DFT results

When tetragonal CuNaTe (space group No. 129) is calculated with DFT-r2SCAN, the volume of the unit cell (6 atoms) is 135.1 Å³.

We ran WC on monoclinic InTl2K3I6 (space group No. 8) and found that its volume of the unit cell (24 atoms) is 993.0 Å³.

When monoclinic Cd2K2OSe2 (space group No. 12) is calculated with DFT-HSE06, the volume of the unit cell is 362.0 Å³, the number of atoms in the cell is 14 and the volume per atom is 25.86 Å³.

We ran MACE-MPA-0 (machine-learned potential) on SrPtTeO6 (space group P312) and found that its volume of the unit cell is 133.4 Å³ and its number of atoms in the cell is 9.

When tetragonal CdK2H2Br2 (space group No. 123) is calculated with PBE+D3(BJ), the volume of the unit cell (Z = 1) is 173.2 Å³.

We ran DFT-PBEsol on SrNiZnGa (space group R3m) and found that its volume of the unit cell (hexagonal axes, 12 atoms) is 247.8 Å³.

When monoclinic In4AsPSb2 (space group No. 8) is calculated with r²SCAN+SOC, the volume of the unit cell is 494.7 Å³ and the number of atoms in the cell is 16.

We ran DFT-PBE on monoclinic ZnMgSe2 (space group No. 8) and found that its volume of the unit cell (16 atoms) is 403.8 Å³.

When monoclinic TcAgLi2Cl8 (space group No. 12) is calculated with DFT-r2SCAN, the volume of the unit cell is 565.7 Å³ and the number of atoms in the cell is 24.

When AuRuC2O6 (space group R-3) is calculated with DFT (LDA), the volume of the unit cell (hexagonal axes, Z = 3) is 309.9 Å³ and the volume per atom is 10.33 Å³.

When In3AlP3As (space group Pmm2) is calculated with PET-MAD-S 1.6 (machine-learned potential), the volume of the unit cell (8 atoms) is 199.7 Å³.

We ran SOGGA on trigonal Ru3LaSr2O9 (space group No. 164) and found that its volume of the unit cell (15 atoms) is 179.5 Å³.